ThCo2Ni3 (Cmmm) was studied in r2SCAN, Reuss's bound at 300 K, where its bulk modulus in the Reuss approximation at T = 300 K from the r2SCAN meta-GGA equals 154.2 GPa.
Within r2SCAN, Reuss's bound at 300 K, AlNbO3 (P-6m2) is found to have a bulk modulus in the Reuss approximation at T = 300 K from the r2SCAN meta-GGA of 240.7 GPa.